DFT results

Within r2SCAN with HSE06 band edges, a substitutional Dy impurity at the Sn site in orthorhombic titanium tin oxide TiSn3O8 [Immm] (2b (0, 0.5, 0.5)) (remark: further charges may be stable) is found to have a number of unpaired electrons outside 4f shells in charge state 0 of 1 and a number of unpaired electrons outside 4f shells in charge state -1 of 0.00.
A substitutional Nd impurity at the Ca site in orthorhombic potassium calcium fluoride KCaF3 [Pnma] was studied in r2SCAN with HSE06 band edges, where its number of unpaired electrons outside 4f shells in charge state +1 equals 0.00, its number of unpaired electrons outside 4f shells in charge state 0 equals 1 and its number of unpaired electrons outside 4f shells in charge state -1 equals 0.00.